First-principles data

Ba3Fe2O6 in P-1 by r2SCAN+U -> unit cell volume 209.0 Å³, number of atoms in the cell 11, volume per atom 19.00 Å³
Ga2Al5P5S3 in Cmc21 by r2SCANh -> unit-cell volume (Z = 4) 1265 Å³